2H-MoTe2 (space group P63/mmc), -3% biaxial strain in the (0001) plane, other dimensions held / PBEsol+DMFT / largest lasting moment of a d shell in the paramagnet: 0.000 μB / largest instantaneous moment of a d shell: 1.772 μB
Ti4Co3IrAs4 (space group P-43m, #215) / PBEsol+DMFT / largest lasting moment of a d shell in the paramagnet: 0.060 μB / largest instantaneous moment of a d shell: 1.577 μB
V2TiSi2C5 (space group P3m1, #156), (0001) in-plane biaxial strain of -0.5% / PBEsol+DMFT / largest lasting moment of a d shell in the paramagnet: 0.234 μB / largest instantaneous moment of a d shell: 1.695 μB / mass enhancement of the quasiparticles: 1.186
Hf5TiS6 (space group P-62m) / PBEsol+DMFT / largest lasting moment of a d shell in the paramagnet: 0.074 μB / largest instantaneous moment of a d shell: 1.576 μB / mass enhancement of the quasiparticles: 1.044
CoWP2 (space group P63/mmc, #194), (11-20) facet, 4.9 Å thick / PBEsol+DMFT / largest lasting moment of a d shell in the paramagnet: 0.251 μB / largest instantaneous moment of a d shell: 1.380 μB / mass enhancement of the quasiparticles: 1.266
Ti4SnSiN2 (space group P-6m2, #187) / PBEsol+DMFT / largest lasting moment of a d shell in the paramagnet: 0.123 μB / largest instantaneous moment of a d shell: 1.578 μB
Co4Rh (space group I4/m, #87), (001) in-plane biaxial strain of +2% / PBEsol+DMFT / largest lasting moment of a d shell in the paramagnet: 0.927 μB / largest instantaneous moment of a d shell: 1.688 μB / mass enhancement of the quasiparticles: 2.507
MgCoC4N4Se4 (space group I-4, #82) / PBEsol+DMFT / largest lasting moment of a d shell in the paramagnet: 2.695 μB / largest instantaneous moment of a d shell: 2.770 μB